Simulation summary

* AsP3 [Cm]: r2SCAN+rVV10 elastic modulus c46 -27.6 GPa
* AuAg [P-6m2]: PET-OMAD-S (machine-learned potential) formation energy from the elements 0.0 eV per atom [experiment: Ag0.5Au0.5 (alloy, Fm-3m): formation enthalpy = -0.95 kcal/mol (solid solution)]
* epsilon-diiron nitride [P-31m]: r²SCAN net magnetic moment μ 0.6 Bohr magnetons per atom [experiment: Fe2N (ζ, Pbcn): saturation moment per atom = 0.033 μB (0 K)]
* Hf2Pt9Al [P4/mmm]: r²SCAN unscreened intraband plasma energy 2.85 eV, unscreened plasma energy (minimum over polarisation directions) 2.51 eV, solar absorptance αs (opaque) 45 %, light transmittance τv of a 10 nm layer 13 %, width of the hyperbolic region 0.00 eV, average imaginary part of the interband relative permittivity (800–2500 nm) 22
* Tm3Ir [Pnma]: r²SCAN optical dielectric constant (real part, 633 nm) -0.17, imaginary part of the dielectric function at 633 nm 18
* RuAl7 [P2/m]: MACE-MPA-0 (machine-learned potential) lowest q = 0 optical phonon frequency ν_opt (minus sign if imaginary) 92.73 cm⁻¹
* Cs4CaSn3Br12 [Im-3m]: r2SCAN+rVV10 E above hull 15 meV/atom, crystal binding energy relative to isolated atoms 3.24 eV per atom, density 4.10 g cm⁻³, formation energy with SOC -1.558 eV per atom
* Ba2GaGeN [P21/m], Er_Ba center, Wyck. 2e, frac. coords 0.2 0.25 0.96, defect's lowest-energy growth limit: r2SCAN+rVV10 with HSE06 band edges formation energy with the Fermi level at midgap 1.22 eV
* NiRh2Pt2(001) surface [I4/mmm]: r²SCAN WF 4.3 eV
* Ca6Se5 [C2/m]: r2SCAN+rVV10 calcium phonon band centre 170 cm⁻¹, selenium phonon band centre 129 cm⁻¹
* La2CoP [Amm2]: r²SCAN mean Bader charge on lanthanum atoms 1.22 e, mean Bader charge on cobalt atoms -0.84 e, mean Bader charge on phosphorus atoms -1.61 e
* Ta4GeC2N [P-6m2]: r²SCAN reflectance at 450 nm 50 %, reflectance at 550 nm 55 %, reflectance at 633 nm 54 %, reflectance at 650 nm 54 %